Simulation summary

Task: estimate the r2SCAN result for orthorhombic Al2Ir (No. 71).
Answer: density of states within about 0.2 eV of the Fermi level 0.169 states/eV per atom and mean Fermi velocity 8.334 10⁵ m/s

Task: estimate the r2SCAN+rVV10 result for orthorhombic AgPSe2 (No. 19).
Answer: bulk over shear modulus 1.16, longitudinal sound speed 1.82 km/s, transverse sound speed 1.15 km/s, mean sound speed 1.27 km/s, Debye temperature 128 K and minimum lattice thermal conductivity 0.27 W/(m K)

Q: What does r2SCAN give for orthorhombic FeW3B4 (No. 25)?
A: The sizes of spin moments (with spin-orbit coupling, Fe) is 2.41 μB.

Task: estimate the HSE06 result for RbMn3AlO8 (Cm).
Answer: calculated least direct gap 3.26 eV

Q: What does HSE06 with spin–orbit coupling give for trigonal Bi2Te3 (No. 164)?
A: The undoped Seebeck coefficient (a, 300 K) is -119 μV/K, the undoped Seebeck coefficient (a, 600 K) is -80 μV/K, the undoped Seebeck coefficient (a, 900 K) is -63 μV/K, the undoped Seebeck coefficient (c, 300 K) is 399 μV/K, the undoped Seebeck coefficient (c, 600 K) is 298 μV/K and the undoped Seebeck coefficient (c, 900 K) is 257 μV/K.

Q: What does r2SCAN give for tetragonal NiCrTi2 (No. 123)?
A: The unscreened plasma energy of free electrons is 4.45 eV, the least unscreened plasma energy over polarisations is 3.89 eV, the lowest plasmon is 15.46 eV, the sunlight absorbed by an opaque piece is 43 %, the daylight through a 10 nm film is 23 % and the width of hyperbolic range is 0.00 eV.

Task: estimate the r2SCAN result for orthorhombic Au6TiMg5 (No. 71).
Answer: site moments (Ti) 0.33 μB

Task: estimate the r2SCAN result for Zr5IrZn4 (P4/mmm).
Answer: absorption of a small sphere in water (400 to 700 nm) 15 μm²/μm³ and absorption of a small sphere in water (700 to 1350 nm) 4.6 μm²/μm³

Q: What does r2SCAN give for cubic NpGe3 (No. 221)?
A: The volume is 19.2 Å³/atom.

Q: What does PET-OMat-S (machine-learned potential) give for tetragonal Cd2Mg2CsAs3 (No. 99)?
A: The lowest optical phonon at the zone centre (negative if imaginary) is 34.41 cm⁻¹, the mean lattice thermal conductivity at 300 K is 0.985 W/(m K), the lattice thermal conductivity across the c axis at 300 K is 1.342 W/(m K), the lattice thermal conductivity along the c axis at 300 K is 0.270 W/(m K) and the mean lattice thermal conductivity at 300 K with a single isotope of each element is 1.002 W/(m K).

Task: estimate the r2SCAN result for monoclinic Sn2Cu2Sr (No. 12) (-1% uniaxial strain along [001]) (remark: without LO-TO splitting).
Answer: top optical phonon 209 cm-1

Task: estimate the r2SCAN+rVV10 result for orthorhombic Ga3S4 (No. 63).
Answer: net moment 0.00 μB/atom

Q: What does HSE06 give for AgCd(SO4)2 (C2/m)?
A: The sizes of the largest moments within atomic spheres (Ag) is 0.55 μB.

Q: What does PET-OMat-S (machine-learned potential) give for tetragonal MnIrCaSi2 (No. 119)?
A: The volume is 16.6 Å³/atom.

Q: What does r2SCAN+rVV10 give for monoclinic C14H10O5 (No. 15)?
A: The electrons per atom (filled shells, C 2p) is 2.7, the band centre from the valence band top (filled shells, C 2p) is -4.95 eV, the electrons per atom (filled shells, H 1s) is 0.6, the band centre from the valence band top (filled shells, H 1s) is -6.03 eV, the electrons per atom (filled shells, O 2p) is 4.6 and the band centre from the valence band top (filled shells, O 2p) is -4.36 eV.

Task: estimate the r2SCAN result for monoclinic PdCuKS5 (No. 11).
Answer: nearest neighbours (S–S) 2.04 Å, nearest neighbours (Cu–S) 2.24 Å, nearest neighbours (Pd–S) 2.36 Å and nearest neighbours (K–S) 3.29 Å

Q: What does r2SCAN+U give for triclinic Co2Bi11O20 (No. 1)?
A: The volume is 16.0 Å³/atom.

Q: What does r2SCAN give for gallium nitride with an a-La0.6Al0.4O1.5 overlayer (remark: a learned potential made the glass)?
A: The insulator density is 5.110 g/cm³ and the insulator's optical permittivity is 3.589.

Task: estimate the r2SCAN+rVV10 with HSE06 band edges result for Pm-3m NbRh3(100) on I-4 ZnGa2Se4(100) (remark: this method failed a lab check: a barrier's change between two metals on one substrate).
Answer: electron barrier 1.55 eV and hole barrier 0.87 eV

Q: What does the study of doping limits (r2SCAN, against HSE06's band edges) give for tetragonal Ga3Mg3LiTe8 (No. 81)?
A: The p-type doping limit above the valence-band top is 0.81 eV, the n-type doping limit below the conduction-band bottom is 0.88 eV and the lower doping limit is 0.81 eV.

Q: What does r2SCAN give for tetragonal AuYCa2 (No. 99)?
A: The width of hyperbolic range is 0.00 eV and the mean interband ε2 from 800 to 2500 nm is 36.

Task: estimate the r2SCAN result for orthorhombic Ga2PdSc (No. 62).
Answer: mean interband ε2 from 800 to 2500 nm 29

Task: estimate the r2SCAN result for trigonal TbLi3As2 (No. 164).
Answer: nearest neighbours (Li–As) 2.54 Å, nearest neighbours (Li–Li) 2.63 Å and nearest neighbours (Tb–As) 2.98 Å

Task: estimate the PBEsol result for MnPd4Al5 (P4/mmm).
Answer: volume 13.7 Å³/atom